First-principles data

Mg6ZnO7 in No. 166 was studied in rigid-ion Morse (force field), where its lowest ω_opt(Γ) (< 0 if imaginary) equals 87.14 cm⁻¹.

MgTi2Pt2 in No. 71 was studied in PBEsol, where its lowest ω_opt(Γ) (< 0 if imaginary) equals 88.66 cm⁻¹.